r2SCAN gives Rh2Ga9 (No. 14) a number of 4d electrons per rhodium atom in filled states of 8.3, an EF-referenced center of mass of the occupied Rh 4d partial DOS of -3.38 eV, a number of 4s electrons per gallium atom in filled states of 1.1, an EF-referenced center of mass of the occupied Ga 4s partial DOS of -6.32 eV, a number of 4p electrons per gallium atom in filled states of 1.9 and an EF-referenced center of mass of the occupied Ga 4p partial DOS of -4.20 eV.
r²SCAN+rVV10 predicts that BaAu4SnSb2 (P4/mmm) has an imaginary part of the interband dielectric function at 0.5 eV of 28, an imaginary part of the interband dielectric function at 0.75 eV of 36, an imaginary part of the interband dielectric function at 1 eV of 28, an imaginary part of the interband dielectric function at 1.25 eV of 27, an imaginary part of the interband dielectric function at 1.5 eV of 26 and an imaginary part of the interband dielectric function at 2 eV of 24.
HSE06 gives alpha-diboron trioxide a calculated minimum vertical gap between the valence and conduction bands of 8.77 eV.
r²SCAN+rVV10 predicts that K3Ac3PuSe8 (No. 166) has an average atomic basin volume of potassium from Bader analysis of 22.4 Å^3, an average atomic basin volume of actinium from Bader analysis of 26.3 Å^3, an average atomic basin volume of plutonium from Bader analysis of 20.4 Å^3 and an average atomic basin volume of selenium from Bader analysis of 42.8 Å^3.
HSE06 predicts that RbEuS2(11-20) (No. 166) (6.2 Å film) has a VBM depth below vacuum of 4.61 eV.
r2SCAN predicts that CrAu7Bi (No. 160) (remark: the magnetic order is undecided) has a net magnetic moment μ of 0.50 μB per atom.
r2SCAN predicts that CaCu2P2 (No. 139) has a magnitude of e²qQ/h at the Cu site of 2.67 MHz, a highest zero-field quadrupole resonance frequency of the Cu nuclei of 1.33 MHz, an EFG Vzz (P) of 9.23 ×10²¹ V/m² and a quadrupole asymmetry parameter for phosphorus of 0.00.
r2SCAN gives MoCr2Ga (No. 131) an intraband plasma frequency of 3.43 eV, an rms electron group velocity at EF of 3.51 ×10⁵ m/s, a resistivity–mean free path product (ρλ) of 16.5 ×10⁻¹⁶ Ω m², a smallest principal plasma frequency of 2.66 eV, a largest intraband plasma frequency of 4.61 eV and a ρλ product along the best axis of 10.2 ×10⁻¹⁶ Ω m².
r2SCAN gives FeIr4Zn2Sn (P4/mmm) a DOS at the Fermi level (SOC included) of 0.21 per eV per atom.
r2SCAN predicts that Pd3Te2Se6 (No. 148) has an EFG Vzz (Te) of 29.9 ×10²¹ V/m², a quadrupole asymmetry parameter for tellurium of 0.00, an EFG Vzz (Se) of 36.1 ×10²¹ V/m² and a quadrupole asymmetry parameter for selenium of 0.81.
r2SCAN predicts that Y2Pt9Ge (No. 123) has a G-modulus of 61.4 GPa, a Young's modulus of 167 GPa, a ν of 0.36, a density of 16.8 g/cc, a B of 198 GPa and an A^U of 0.56.
r2SCAN predicts that CaPtTeO6 (P312) (at 600 K) has a lattice thermal conductivity along the a axis within a single 100 nm grain of 6.8 W/m·K, an intragranular κ_lat along the b axis (grain size 100 nm) of 6.8 W/m·K and a lattice thermal conductivity along the c axis within a single 100 nm grain of 2.0 W/m·K.